DFT results

According to DFT (r2SCAN), triclinic Li₂W₂O₇ (lithium ditungstate) [P1̄] has a specific heat capacity at constant volume cV (T = 298 K) of 0.400 J/g·K.

According to DFT (r2SCAN), tetragonal La₅AgIn₄ [P4/mmm] has a Vzz at the Ag nucleus of 2.62 ×10²¹ V/m² and an EFG asymmetry parameter η at the Ag site of 0.00.

At the r2SCAN+rVV10 level, rhombohedral dibismuth tritelluride [R3̄m] shows a sliding energy barrier of 2.91 meV/Å² and an energy barrier for interlayer sliding at the more resistant gap if two exist of 2.91 meV/Å².

According to DFT (r2SCAN), monoclinic Hf₂TiC₂ [C2/m] has a nearest-neighbour Ti–C distance of 2.09 Å and a nearest-neighbour Hf–C distance of 2.21 Å.